DFT results

When the (010) surface of orthorhombic Sc₂InAl₂N₅ in Imm2, No. 44 (d_slab = 4.4 Å) is calculated with MACE-MPA-0 (machine-learned potential), the surface energy per unit area is 0.83 J/m2.
When K3Br2Cl in P-3m1 is calculated with HSE06, the calculated band gap is 5.78 eV.
When a substitutional Al impurity at the Hf site in triclinic Hf₃ZrO₈ in P1̄, No. 2 (Wyckoff 2i, x = 0.22, y = 0.21, z = 0.98, growth conditions giving the defect its lowest formation energy) is calculated with r²SCAN with HSE06 band edges, the defect formation energy with E_F halfway between the VBM and CBM is 1.17 eV.
We ran r²SCAN+U on monoclinic Rb₂PuO₂Cl₄ in C2/m, No. 12 and found that its average QTAIM atomic volume of Rb is 28.6 Å3, its average QTAIM atomic volume of Pu is 15.8 Å3, its average QTAIM atomic volume of O is 18.9 Å3 and its average QTAIM atomic volume of Cl is 33.6 Å3.
We ran HSE06 on Cu substituting for Mg in Mg2Pt9Ag in P4/mmm (1 in 4) and found that its substitution energy is 2.10 eV.
We ran r²SCAN+rVV10 on Rb5InBr6 in C2/m and found that its E_hull is 21 meV per atom, its cohesive energy of the solid is 3.07 eV/atom and its theoretical density is 3.60 g/cc.
We ran r2SCAN on orthorhombic Zr₆WRh₅ in Immm, No. 71 and found that its ε_2^inter(0.5 eV) is 83, its ε_2^inter(0.75 eV) is 47, its ε_2^inter(1 eV) is 34, its ε_2^inter(1.25 eV) is 30, its ε_2^inter(1.5 eV) is 25 and its ε_2^inter(2 eV) is 21.
We ran r²SCAN+rVV10 on tetragonal Ga₂TeS₂ in I4₁md, No. 109 and found that its C11 is 69.5 GPa, its C12 is 14.3 GPa, its C13 is 16.4 GPa, its C33 is 61.1 GPa, its C44 is 25.5 GPa and its C66 is 18.3 GPa.
We ran HSE06 on a Si vacancy in zircon (ZrSiO₄) (remark: the host may rearrange around v_Si(-1); v_Si can rearrange into a lower defect) and found that its total magnetic moment in charge state -1 is 1 μ_B.
When TlMnScF6 in P312 is calculated with r²SCAN+U, the magnetization is 0.37 T.
We ran r²SCAN+U on VH2P3O10 in P21/c and found that its total magnetic moment per atom is 0.12 Bohr magnetons per atom.
When a substitutional Cu impurity at the Zn site in hexagonal zinc oxide (ZnO) in P6₃mc, No. 186 (Wyckoff site 2b, x = 1/3, y = 2/3, z = 0.83) is calculated with r²SCAN with HSE06 band edges, the no. of unpaired electrons for defect charge +1 is 2 and the no. of unpaired electrons for defect charge 0 is 1.
When monoclinic CaAu₂Al₃ in C2/m, No. 12 is calculated with r2SCAN, the ε_2^inter(0.5 eV) is 69, the ε_2^inter(0.75 eV) is 43, the ε_2^inter(1 eV) is 32, the ε_2^inter(1.25 eV) is 25, the ε_2^inter(1.5 eV) is 19 and the ε_2^inter(2 eV) is 12.
We ran r²SCAN+rVV10 on the (112̄2) surface of trigonal CaNiCo₂O₆ in P3̄1m, No. 162 (NSP calculation) and found that its surface energy per unit area is 1.45 J/m2.
When trigonal CaMgAu₂Ga₂ in P3̄m1, No. 164 is calculated with r2SCAN (remark: metallic, and in good metals electrons carry most of the heat), the K/μ is 2.23, the longitudinal speed of sound is 3.75 km s⁻¹, the S-wave velocity V_S is 1.99 km s⁻¹, the mean sound speed is 2.22 km s⁻¹, the Debye temperature (Θ_D) is 244 K and the κ_ph,min is 0.58 W m⁻¹ K⁻¹.
When VCr5W2 in C2 is calculated with TM (remark: doubtful: it includes the strain energy of another functional's geometry), the E_form is 0.04 eV/atom.